Fe1 Ga2 Ta3 Zr3 (space group P-62m, No. 189) by DFT (r2SCAN) => C_abs/V of a small sphere in water (400–700 nm) 14 μm²/μm³, C_abs/V of a small sphere in water (700–1350 nm) 4.8 μm²/μm³
Ag2 Cu1 Ga1 S4 (space group I-4, No. 82) by DFT (r2SCAN) => slope of ln(magnetic moment) vs. ln(volume) 10.3, incompressibility K 72.2 GPa